HfPtPdCu (I$\bar{4}$m2, tetragonal)
functional: PBEsol
density of electronic states g(E) within roughly 0.2 eV on either side of the Fermi level: 0.357 states/eV per atom
avg. Fermi velocity v$_{F}$: 5.586 10⁵ m/s

Nb$_{4}$Ir$_{5}$Al (P4/mmm, tetragonal)
functional: r²SCAN
11 component of the elastic stiffness tensor in Voigt notation: 452 GPa
12 component of the elastic stiffness tensor in Voigt notation: 151 GPa
13 component of the elastic stiffness tensor in Voigt notation: 199 GPa
33 component of the elastic stiffness tensor in Voigt notation: 445 GPa
44 component of the elastic stiffness tensor in Voigt notation: 141 GPa
66 component of the elastic stiffness tensor in Voigt notation: 76.0 GPa

SrCa$_{2}$Mg$_{2}$Ga$_{2}$ (R$\bar{3}$m, rhombohedral)
functional: r²SCAN
electric field gradient V$_{zz}$ at Sr: -1.82 ×10²¹ V/m²
electric field gradient asymmetry η at the strontium nucleus: 0.00
magnitude of e²qQ/h at the Sr site: 13.4 MHz
highest Sr NQR frequency: 2.23 MHz
electric field gradient V$_{zz}$ at Ca: 0.14 ×10²¹ V/m²
electric field gradient asymmetry η at the calcium nucleus: 0.00

Hf$_{6}$Os$_{7}$Al$_{16}$ (Fm$\bar{3}$m, cubic)
functional: r²SCAN
remark: metallic, and in good metals electrons carry most of the heat
B/G ratio: 2.30
v$_{l}$: 5.21 km/s
transverse wave speed c$_{T}$: 2.74 km/s
Debye velocity: 3.06 km/s
T$_{Debye}$: 362 K
κ$_{min}$: 0.94 W/(m·K)